First-principles data

tetragonal intermetallic La3Zn2Ga [P4/mmm]; r²SCAN; quadrupole coupling size (Ga): 15.7 MHz; highest NQR line (Ga): 7.86 MHz
Au2SnGe [R-3m]; HSE; calculated band gap: 0.00 eV
La3MnFeS7 [P63]; r²SCAN and HSE06 (remark: signs depend on the cell's orientation); piezoelectric strain coefficient (d14): 1.6 pC/N; piezoelectric strain coefficient (d15): -5.9 pC/N; piezoelectric strain coefficient (d31): -15.5 pC/N; piezoelectric strain coefficient (d33): 43.0 pC/N
La2Mg3Zn [R-3m]; r²SCAN; states at the Fermi level per eV per atom of its element (La 5d): 1.16; states at the Fermi level per eV per atom of its element (La 4f): 0.12; states at the Fermi level per eV per atom of its element (Zn 3d): 0.006
monoclinic CsTi3Si2O(PO4)6 [C2/c]; r²SCAN+U; field gradient Vzz (Cs): -4.31 ×10²¹ V/m²; field gradient's asymmetry (Cs): 0.08; quadrupole coupling size (Cs): 0.357 MHz; highest NQR line (Cs): 0.076 MHz; field gradient Vzz (Si): 0.114 ×10²¹ V/m²; field gradient's asymmetry (Si): 0.04
tetragonal sulfuryl fluoride [P4_12_12]; r²SCAN+rVV10; calculated least direct gap: 6.98 eV
interface of InAsSb (Sb content 12.5%) with InAsSb (Sb content 50%) on a (110) InAs substrate; HSE06+SOC; electron barrier from the first layer into the second: 0.342 eV; calculated first layer's gap: 0.151 eV
monoclinic PdGeO4 [C2/m], Ge_Pd, μ_i fixed by the host's decomposition phases; r²SCAN+rVV10 with HSE06 band edges; formation energy with Fermi level in mid gap: 0.54 eV
rhombohedral LiFeHfSnO6 [R3]; PBEsol+DMFT (remark: not the ground state); calculated band gap: 3.94 eV
triclinic NiAuF6 (nickel gold fluoride) [P-1]; r²SCAN; formation energy: -1.50 eV/atom
tetragonal Ag2CdSiTe4 [I-42m], V_Te; r²SCAN+rVV10 with HSE06 band edges; transition level above valence band (-1/-2): 0.91 eV; transition level below conduction band (-1/-2): 0.20 eV
Ca2CuAuN [P4/mmm]; r²SCAN (remark: metallic, and in good metals electrons carry most of the heat); bulk over shear modulus: 1.99; longitudinal sound speed: 4.49 km/s; transverse sound speed: 2.46 km/s; mean sound speed: 2.75 km/s; Debye temperature: 310 K; minimum lattice thermal conductivity: 0.75 W/(m K)
hexagonal Gd3AgSnS7 (gadolinium silver tin sulfide) [P6_3]; r²SCAN; field gradient Vzz (Ag): 12.5 ×10²¹ V/m²; field gradient's asymmetry (Ag): 0.00; field gradient Vzz (Gd): -9.17 ×10²¹ V/m²; field gradient's asymmetry (Gd): 0.22; quadrupole coupling size (Gd): 282 MHz; highest NQR line (Gd): 142 MHz
tetragonal intermetallic Zr3Ru2Ag [P4/mmm]; r²SCAN; formation energy: -0.46 eV/atom
orthorhombic intermetallic Sr2Au5Ga4 [Fmmm]; r²SCAN; interband ε2 (3 eV): 8.3; interband ε2 (5 eV): 4.9
C [Fd-3m], As on C's site next to N on C's site; r²SCAN; lowest energy found relative to the nearest pair (charge +2, 2.52 Å apart): 0.34 eV; lowest energy found relative to the nearest pair (charge +2, 2.95 Å apart): 0.20 eV; lowest energy found relative to the nearest pair (charge +2, 3.56 Å apart): 0.07 eV